Ir(100) (Fm-3m)/Si(100) (Fd-3m) was studied in r2SCAN+rVV10, where its shortest film–substrate distance equals 2.34 Å and its interface dipole equals 0.752 eV.